Computed values

crystal  symmetry  functional  result
LiCuIn2Se4  I-4  PET-OMAD-S (machine-learned potential)  unit-cell volume (Z = 2) 397.3 Å³
Ta3MoO6  R3  r²SCAN+D3(BJ)  unit-cell volume (hexagonal axes) 335.2 Å³; number of atoms in the cell 30; volume per atom 11.17 Å³
SrRh2SiGe  I4mm  MACE-MPA-0 (machine-learned potential)  unit-cell volume (10 atoms) 190.4 Å³
ordered Sn0.5Ge0.5Te0.5Se0.25S0.25  Pmc2_1  optB86b-vdW  unit-cell volume 430.1 Å³; number of atoms in the cell 16
Pd8CuAs2  Cm  DFT-r2SCAN  unit-cell volume 333.3 Å³; number of atoms in the cell 22
Lu2CuO4  I4/mmm  r²SCAN+U  unit-cell volume (14 atoms) 164.4 Å³; volume per atom 11.74 Å³
Sc3BPb  Pm-3m  DFT-PBEsol  unit-cell volume 99.28 Å³; number of atoms in the cell 5; volume per atom 19.86 Å³
Sc2HfIn  P4/mmm  MACE-MPA-0 (machine-learned potential)  unit-cell volume 91.37 Å³; number of formula units Z 1
sodium tellurite  P-3  SCAN  unit-cell volume (12 atoms) 177.5 Å³
Ba3Pb5O8  I4mm  DFT-PBEsol  unit-cell volume 623.5 Å³; number of atoms in the cell 32
TlTaS3  Pnma  DFT-r2SCAN  unit-cell volume 475.2 Å³; number of atoms in the cell 20
GaAl4P2N3  C2  DFT-PBEsol  unit-cell volume 276.3 Å³; number of formula units Z 2
LaNi4F12  Im-3  DFT-r2SCAN  unit-cell volume (34 atoms) 445.4 Å³; volume per atom 13.10 Å³
ZrSiO4  Pmc21  DFT-PBE  unit-cell volume 211.1 Å³; number of formula units Z 2; volume per atom 17.59 Å³
CaIn2  P6_3/mmc  DFT-r2SCAN  unit-cell volume (Z = 2) 162.7 Å³; volume per atom 27.11 Å³
lanthanum disilicide  P6/mmm  DFT-r2SCAN  unit-cell volume 65.10 Å³; number of formula units Z 1
InSiTe3  R-3  r²SCAN+rVV10  unit-cell volume (hexagonal axes, 30 atoms) 939.0 Å³; volume per atom 31.30 Å³
IrPtGeSi  P21/m  MACE-MPA-0 (machine-learned potential)  unit-cell volume 124.7 Å³; number of atoms in the cell 8; volume per atom 15.59 Å³
NiZrP2  P4/nmm  DFT-r2SCAN  unit-cell volume (8 atoms) 115.6 Å³; volume per atom 14.46 Å³
FeB-type TiSi  Pnma  rVV10  unit-cell volume (8 atoms) 119.8 Å³
PtCo3Si4  R3  GFN1-xTB (tight binding)  unit-cell volume (hexagonal axes, Z = 3) 301.6 Å³
Sr3ZrTi2O9  Cmmm  DFT (LDA)  unit-cell volume 368.6 Å³; number of atoms in the cell 30
Zn2CoO3  Imm2  DFT-r2SCAN  unit-cell volume (Z = 2) 141.1 Å³; volume per atom 11.76 Å³
PdNi3B2  Fmm2  DFT-PBEsol  unit-cell volume 223.1 Å³; number of atoms in the cell 24
SnGeO2  Cmc21  rev-vdW-DF2  unit-cell volume (16 atoms) 264.3 Å³
Ag2ScGaS4  I-42m  MACE-MPA-0 (machine-learned potential)  unit-cell volume 374.1 Å³; number of atoms in the cell 16; volume per atom 23.38 Å³
SrCaSSe  R3m  DFT-PBEsol  unit-cell volume (hexagonal axes) 312.0 Å³; number of formula units Z 3
NSe2Br3  C2  r²SCAN+D4  unit-cell volume (Z = 2) 346.2 Å³
InBi  P4/nmm  DFT-r2SCAN  unit-cell volume (Z = 2) 126.3 Å³
NiGe  F-43m  DFT (LDA)  unit-cell volume 139.3 Å³; number of atoms in the cell 8
Ta2VC3  Immm  DFT (LDA)  unit-cell volume (Z = 2) 121.5 Å³
ordered Hf0.25Ti0.75O2  C2/m  GFN1-xTB (tight binding)  unit-cell volume 232.7 Å³; number of atoms in the cell 24